formula & space group & system & method & remark & result \\
\hline
CoAgRb$_{2}$O$_{4}$ & Amm2 & - & r2SCAN+U & - & energy above hull 21 meV/atom; density 4.08 g/cm³ \\
InCuAu$_{4}$ & C2/m & - & HSE06 hybrid DFT & - & calculated band gap 0.00 eV \\
In$_{2}$Al$_{3}$P$_{4}$Sb & P1 & - & DFT (PBEsol) & doubtful & mean electron mass 0.34 m_e \\
BaGeO3 & P212121 & - & r2SCAN meta-GGA & - & static permittivity 11.1 \\
3C-SiC & F-43m & B-on-C substitution neighboring a Si vacancy defect & HSE06 hybrid DFT & B_C–v_Si(+1) can rearrange into a lower defect & net spin moment (charge +1) 0 μB \\
Cu2ZnSn0.5Ge0.5S4 & I-4 & random alloy & r2SCAN meta-GGA & - & mixing energy 2.4 meV/atom; interaction parameter 0.076 eV per shared site; density 4.51 g/cm³; volume above Vegard's law 0.0 % \\
3R-WS2 & R3m & +3.6% uniaxial strain along [11-20], other dimensions held & GFN1-xTB (tight binding) & doubtful: it relaxed to a cell whose proportions differ from the given one's by over 8% & energy relative to the unstrained cell 12.92 meV/atom; uniaxial stress, positive in tension 6.458 GPa \\
Mo$_{3}$TiSi$_{2}$ & Fmm2 & - & HSE06 hybrid DFT & - & density of states within about 0.4 eV of the Fermi level 0.597 states/eV per atom; highest zone-centre vibration of the computed cell 478.6 cm⁻¹; energy of mixing from Ti2Si and Mo2Si in the I4/mcm structure -36.59 meV/atom \\
Au5Sn & R32 & Hf substituting for Au (next to 10 Au and 2 Sn), 1 in 20 & HSE06 hybrid DFT & - & density of states within about 0.4 eV of the Fermi level 0.283 states/eV per atom \\
Bi2CuO4 & P4/ncc & - & r2SCAN+U & - & net moment 0.00 μB/atom \\
Y2Pd2Al & C2/c & - & r2SCAN meta-GGA & - & elastic constant (C11) 148 GPa; elastic constant (C12) 78.2 GPa; elastic constant (C13) 72.1 GPa; elastic constant (C22) 133 GPa; elastic constant (C23) 82.4 GPa; elastic constant (C33) 132 GPa \\
Ru$_{4}$CaB$_{4}$ & P4$_{2}$/nmc & - & r2SCAN meta-GGA & - & interband ε2 (0.5 eV) 68; interband ε2 (0.75 eV) 29; interband ε2 (1 eV) 27; interband ε2 (1.25 eV) 31; interband ε2 (1.5 eV) 33; interband ε2 (2 eV) 22 \\
tetragonal cerium bismuth nitride (Ce$_2$BiN) & P4/nmm, No. 129 & - & r2SCAN+rVV10 & - & volume 25.8 Å³/atom \\
trigonal SrCd(OH)$_2$Cl$_2$ & P3m1, #156 & - & r2SCAN+rVV10 shifted to the HSE06 gap & - & refractive index at 589 nm (across c) 1.78; refractive index at 589 nm (along c) 1.76 \\
AuKO & I4/mmm & - & r2SCAN meta-GGA & - & quadrupole coupling size (O) 7.22 MHz; highest NQR line (O) 2.13 MHz \\
amorphous ZrO2 & - & Zr vacancy, mean over sites, Fermi level at the valence band's top, against ω-Zr & r2SCAN meta-GGA & the same calculation in HSE06 failed its lab check; a learned potential made the glass & formation energy (charge -2) 15.37 eV; formation energy (charge -3) 16.83 eV; formation energy (charge -4) 17.95 eV \\
(10-11) ferroelectric Al$_{2}$BaO$_{4}$ surface & - & outermost layer O, subsurface 2 O, from the bulk band edges & HSE06 hybrid DFT & - & surface electron affinity 1.09 eV \\
Al$_{2}$GaRhSc$_{3}$Si$_{2}$ & Amm2 & - & r2SCAN meta-GGA & - & colour CIELAB (L*) 75; colour CIELAB (a*) 5; colour CIELAB (b*) -3; colour CIELAB (C*) 6 \\
(11-20) SnPbMgSe$_{3}$ surface & P3m1 & t$_{film}$ = 8.3 Å & HSEsol & - & calculated smallest direct gap 2.109 eV \\
LuHI2 & P63/mmc & on the lattice of LaHI2 & HSE06+D3(BJ) & - & calculated band gap 3.49 eV \\
RhScPr$_{2}$O$_{6}$ & P2$_{1}$/c & - & r2SCAN shifted to the HSE06 gap & 4f levels left out & onset of direct absorption at 1 per μm 3.85 eV; calculated onset above band gap 0.24 eV; onset of direct absorption at 10 per μm 4.37 eV; direct absorption at 589 nm 0.00 per μm; efficiency of an ideal solar cell 0.5 μm thick by direct absorption 0.2 % \\
AlYCaO$_{4}$ & I4mm & - & r2SCAN meta-GGA & - & electrons per atom (filled shells, Y 4d) 1.2; band centre from the valence band top (filled shells, Y 4d) -2.49 eV; electrons per atom (filled shells, Al 3p) 0.7; band centre from the valence band top (filled shells, Al 3p) -3.94 eV; electrons per atom (filled shells, O 2p) 5.2; band centre from the valence band top (filled shells, O 2p) -2.13 eV \\
ZnFeLa$_{2}$C & P4/mmm & - & r2SCAN meta-GGA & - & nearest neighbours (Fe–C) 1.88 Å; nearest neighbours (La–C) 2.68 Å; nearest neighbours (La–Zn) 3.27 Å \\
LuSBr & Pmmn & electrons in the conduction band & HSE06 + SOC & - & Seebeck coefficient at 600 K (doping 1e+18 per cm³) -672 μV/K; Seebeck coefficient at 600 K (doping 1e+19 per cm³) -476 μV/K; Seebeck coefficient at 600 K (doping 1e+20 per cm³) -290 μV/K; Seebeck coefficient at 600 K (doping 1e+21 per cm³) -138 μV/K \\